Calculated properties

orthorhombic Sr$_2$Bi$_2$O$_7$ in Imma; r2SCAN + spin-orbit coupling (remark: The undoped crystal's own electrons and holes change the coefficient by 10 μV/K or more up to 10¹⁸ per cm³ at 600 K and up to 10¹⁹ at 900 K, and the second set's often at heavier doping and lower temperature too. Those values, of which some even have their sign reversed, hang on the gap, and on giving electrons and holes the same relaxation time. r2SCAN usually makes a gap too narrow. HSE06 gives these bands a gap of 1.71 eV); undoped Seebeck coefficient with scattering by density of states (600 K) -660 μV/K; undoped Seebeck coefficient with scattering by density of states (900 K) -430 μV/K
orthorhombic Rb$_2$PtAs$_2$ in Cmcm; r2SCAN + spin-orbit coupling (remark: The undoped crystal's own electrons and holes change the coefficient by 10 μV/K or more up to 10¹⁹ per cm³ at 600 K and up to 10²⁰ at 900 K, and the second set's often at heavier doping and lower temperature too. Those values, of which some even have their sign reversed, hang on the gap, and on giving electrons and holes the same relaxation time. r2SCAN usually makes a gap too narrow); undoped Seebeck coefficient with scattering by density of states (600 K) 99 μV/K; undoped Seebeck coefficient with scattering by density of states (900 K) 107 μV/K
monoclinic Sr$_2$ZnSbP in P2$_1$/m; HSE06 + spin-orbit coupling; undoped Seebeck coefficient with scattering by density of states (600 K) 787 μV/K; undoped Seebeck coefficient with scattering by density of states (900 K) 529 μV/K
hexagonal DyPdSb in P6$_3$mc; HSE06; undoped Seebeck coefficient with scattering by density of states (300 K) 97 μV/K; undoped Seebeck coefficient with scattering by density of states (600 K) 64 μV/K; undoped Seebeck coefficient with scattering by density of states (900 K) 50 μV/K
monoclinic InSb$_2$S$_4$Cl in C2/m; r2SCAN + spin-orbit coupling; undoped Seebeck coefficient with scattering by density of states (900 K) -907 μV/K
C6H4N10S2Zn in C2/c; r2SCAN + spin-orbit coupling (remark: The undoped crystal's own electrons and holes change the coefficient by 10 μV/K or more up to 10¹⁸ per cm³ at 900 K, and the second set's often at heavier doping and lower temperature too. Those values hang on the gap, and on giving electrons and holes the same relaxation time. r2SCAN usually makes a gap too narrow. HSE06 gives these bands a gap of 2.39 eV; The holes are so heavy that they may hop rather than move in bands, which the calculation assumes); undoped Seebeck coefficient with scattering by density of states (900 K) -532 μV/K
tetragonal Ba$_2$Ca$_2$Sb$_2$S in I4/mmm; HSE06 + spin-orbit coupling; undoped Seebeck coefficient with scattering by density of states (600 K) -432 μV/K; undoped Seebeck coefficient with scattering by density of states (900 K) -347 μV/K
monoclinic Zn$_2$Ge$_2$As$_3$P in C2; HSE06 + spin-orbit coupling; undoped Seebeck coefficient with scattering by density of states (900 K) -546 μV/K
Au2P3 in C2/m; r2SCAN + spin-orbit coupling (remark: The undoped crystal's own electrons and holes change the coefficient by 10 μV/K or more up to 10²⁰ per cm³ at 300 K, up to 10²⁰ at 600 K and up to 10²⁰ at 900 K, and the second set's often at heavier doping and lower temperature too. Those values hang on the overlap, and on giving electrons and holes the same relaxation time. r2SCAN can close a real gap. HSE06 gives these bands no gap); undoped Seebeck coefficient with scattering by density of states (300 K) -36 μV/K; undoped Seebeck coefficient with scattering by density of states (600 K) -57 μV/K; undoped Seebeck coefficient with scattering by density of states (900 K) -53 μV/K
Ta3Ga2 in P4/mbm; r2SCAN + spin-orbit coupling (remark: The undoped crystal's own electrons and holes change the coefficient by 10 μV/K or more up to 10²¹ per cm³ at 300 K, up to 10²¹ at 600 K and up to 10²¹ at 900 K, and the second set's often at heavier doping and lower temperature too. Those values hang on the overlap, and on giving electrons and holes the same relaxation time. HSE06 gives these bands no gap); undoped Seebeck coefficient with scattering by density of states (300 K) 5 μV/K; undoped Seebeck coefficient with scattering by density of states (600 K) 7 μV/K; undoped Seebeck coefficient with scattering by density of states (900 K) 7 μV/K
monoclinic AuSb$_2$S$_2$ in P2$_1$/m; HSE06 + spin-orbit coupling; undoped Seebeck coefficient with scattering by density of states (300 K) 8 μV/K; undoped Seebeck coefficient with scattering by density of states (600 K) 8 μV/K; undoped Seebeck coefficient with scattering by density of states (900 K) 5 μV/K
CdPo in F-43m; HSE06 + spin-orbit coupling; undoped Seebeck coefficient with scattering by density of states (300 K) -91 μV/K; undoped Seebeck coefficient with scattering by density of states (600 K) -82 μV/K; undoped Seebeck coefficient with scattering by density of states (900 K) -75 μV/K
rhombohedral CuScTe$_2$ in R3m; HSE06 + spin-orbit coupling; undoped Seebeck coefficient with scattering by density of states (300 K) 632 μV/K; undoped Seebeck coefficient with scattering by density of states (600 K) 334 μV/K; undoped Seebeck coefficient with scattering by density of states (900 K) 238 μV/K
Bi3InTe6 in R3m; r2SCAN + spin-orbit coupling (remark: The undoped crystal's own electrons and holes change the coefficient by 10 μV/K or more up to 10¹⁹ per cm³ at 300 K, up to 10²⁰ at 600 K and up to 10²⁰ at 900 K, and the second set's often at heavier doping and lower temperature too. Those values, of which some even have their sign reversed, hang on the gap, and on giving electrons and holes the same relaxation time. r2SCAN usually makes a gap too narrow. HSE06 gives these bands a gap of 0.03 eV); undoped Seebeck coefficient with scattering by density of states (300 K) -111 μV/K; undoped Seebeck coefficient with scattering by density of states (600 K) -80 μV/K; undoped Seebeck coefficient with scattering by density of states (900 K) -61 μV/K
hexagonal LiPrGe in P-62m; r2SCAN + spin-orbit coupling (remark: The undoped crystal's own electrons and holes change the coefficient by 10 μV/K or more up to 10²⁰ per cm³ at 300 K, up to 10²⁰ at 600 K and up to 10²¹ at 900 K, and the second set's often at heavier doping and lower temperature too. Those values, of which some even have their sign reversed, hang on the overlap, and on giving electrons and holes the same relaxation time. r2SCAN can close a real gap. In the DFT code and without spin-orbit coupling, HSE06 gives these bands no gap); undoped Seebeck coefficient with scattering by density of states (300 K) -58 μV/K; undoped Seebeck coefficient with scattering by density of states (600 K) -48 μV/K; undoped Seebeck coefficient with scattering by density of states (900 K) -40 μV/K
orthorhombic SrCuScS$_3$ in Cmcm; r2SCAN + spin-orbit coupling (remark: The undoped crystal's own electrons and holes change the coefficient by 10 μV/K or more up to 10¹⁸ per cm³ at 900 K, and the second set's often at heavier doping and lower temperature too. Those values hang on the gap, and on giving electrons and holes the same relaxation time. r2SCAN usually makes a gap too narrow); undoped Seebeck coefficient with scattering by density of states (600 K) -325 μV/K; undoped Seebeck coefficient with scattering by density of states (900 K) -317 μV/K
SrMgGe in Pnma; r2SCAN + spin-orbit coupling (remark: The undoped crystal's own electrons and holes change the coefficient by 10 μV/K or more up to 10¹⁹ per cm³ at 600 K and up to 10²⁰ at 900 K, and the second set's often at heavier doping and lower temperature too. Those values, of which some even have their sign reversed, hang on the gap, and on giving electrons and holes the same relaxation time. r2SCAN usually makes a gap too narrow. HSE06 gives these bands a gap of 0.35 eV); undoped Seebeck coefficient with scattering by density of states (300 K) -232 μV/K; undoped Seebeck coefficient with scattering by density of states (600 K) -87 μV/K; undoped Seebeck coefficient with scattering by density of states (900 K) -14 μV/K
MgTiN2 in Pnma; HSE06 + spin-orbit coupling; undoped Seebeck coefficient with scattering by density of states (900 K) 716 μV/K
Ag2Ga2Se3S in C2; r2SCAN + spin-orbit coupling (remark: The undoped crystal's own electrons and holes change the coefficient by 10 μV/K or more up to 10¹⁸ per cm³ at 900 K, and the second set's often at heavier doping and lower temperature too. Those values hang on the gap, and on giving electrons and holes the same relaxation time. r2SCAN usually makes a gap too narrow. HSE06 gives these bands a gap of 1.61 eV); undoped Seebeck coefficient with scattering by density of states (600 K) -868 μV/K; undoped Seebeck coefficient with scattering by density of states (900 K) -563 μV/K
trigonal cuprous phosphate in P-3m1; r2SCAN + spin-orbit coupling (remark: The undoped crystal's own electrons and holes change the coefficient by 10 μV/K or more up to 10¹⁹ per cm³ at 600 K and up to 10²⁰ at 900 K, and the second set's often at heavier doping and lower temperature too. Those values, of which some even have their sign reversed, hang on the gap, and on giving electrons and holes the same relaxation time. r2SCAN usually makes a gap too narrow. HSE06 gives these bands a gap of 1.96 eV); undoped Seebeck coefficient with scattering by density of states (600 K) -618 μV/K; undoped Seebeck coefficient with scattering by density of states (900 K) -430 μV/K
monoclinic In$_3$AsP$_2$ in Cc; HSE06 + spin-orbit coupling; undoped Seebeck coefficient with scattering by density of states (600 K) -840 μV/K; undoped Seebeck coefficient with scattering by density of states (900 K) -548 μV/K
PrLi$_3$Sb$_2$ in P$\bar{3}$m1; HSE06; undoped Seebeck coefficient with scattering by density of states (300 K) 119 μV/K; undoped Seebeck coefficient with scattering by density of states (600 K) 89 μV/K; undoped Seebeck coefficient with scattering by density of states (900 K) 74 μV/K
monoclinic bismuth disulfide in C2/m; HSE06 + spin-orbit coupling; undoped Seebeck coefficient with scattering by density of states (900 K) -734 μV/K
monoclinic Cu$_2$Ga$_2$Se$_3$S in C2; r2SCAN + spin-orbit coupling (remark: The undoped crystal's own electrons and holes change the coefficient by 10 μV/K or more up to 10¹⁸ per cm³ at 900 K, and the second set's often at heavier doping and lower temperature too. Those values hang on the gap, and on giving electrons and holes the same relaxation time. r2SCAN usually makes a gap too narrow. HSE06 gives these bands a gap of 1.51 eV); undoped Seebeck coefficient with scattering by density of states (600 K) -600 μV/K; undoped Seebeck coefficient with scattering by density of states (900 K) -386 μV/K
PrRh3C in Pm-3m; r2SCAN + spin-orbit coupling (remark: The undoped crystal's own electrons and holes change the coefficient by 10 μV/K or more up to 10²¹ per cm³ at 300 K, up to 10²¹ at 600 K and up to 10²¹ at 900 K, and the second set's often at heavier doping and lower temperature too. Those values, of which some even have their sign reversed, hang on the overlap, and on giving electrons and holes the same relaxation time. r2SCAN can close a real gap. In the DFT code and without spin-orbit coupling, HSE06 gives these bands no gap); undoped Seebeck coefficient with scattering by density of states (300 K) 8 μV/K; undoped Seebeck coefficient with scattering by density of states (600 K) 22 μV/K; undoped Seebeck coefficient with scattering by density of states (900 K) 31 μV/K
Cu2Ga2Te3S in C2; HSE06 + spin-orbit coupling; undoped Seebeck coefficient with scattering by density of states (900 K) -675 μV/K
rhombohedral K$_4$CdAs$_2$ in R-3m; HSE06 + spin-orbit coupling; undoped Seebeck coefficient with scattering by density of states (900 K) -657 μV/K
monoclinic Cu$_2$Al$_2$TeS$_3$ in C2; r2SCAN + spin-orbit coupling; undoped Seebeck coefficient with scattering by density of states (900 K) -884 μV/K
tetragonal Al$_2$GeTe in I-42d; HSE06 + spin-orbit coupling; undoped Seebeck coefficient with scattering by density of states (900 K) -52 μV/K
HgBeTe2 in Cm; r2SCAN + spin-orbit coupling (remark: The undoped crystal's own electrons and holes change the coefficient by 10 μV/K or more up to 10¹⁸ per cm³ at 900 K, and the second set's often at heavier doping and lower temperature too. Those values hang on the gap, and on giving electrons and holes the same relaxation time. r2SCAN usually makes a gap too narrow. HSE06 gives these bands a gap of 1.37 eV); undoped Seebeck coefficient with scattering by density of states (600 K) 328 μV/K; undoped Seebeck coefficient with scattering by density of states (900 K) 238 μV/K
rhombohedral ZrTi$_2$Ni$_9$ in R-3m; HSE06 + spin-orbit coupling; undoped Seebeck coefficient with scattering by density of states (300 K) 52 μV/K; undoped Seebeck coefficient with scattering by density of states (600 K) 108 μV/K; undoped Seebeck coefficient with scattering by density of states (900 K) 113 μV/K
orthorhombic Ba$_2$YInTe$_5$ in Cmc2$_1$; r2SCAN + spin-orbit coupling (remark: The undoped crystal's own electrons and holes change the coefficient by 10 μV/K or more up to 10¹⁸ per cm³ at 900 K, and the second set's often at heavier doping and lower temperature too. Those values hang on the gap, and on giving electrons and holes the same relaxation time. r2SCAN usually makes a gap too narrow. HSE06 gives these bands a gap of 1.14 eV); undoped Seebeck coefficient with scattering by density of states (600 K) -599 μV/K; undoped Seebeck coefficient with scattering by density of states (900 K) -436 μV/K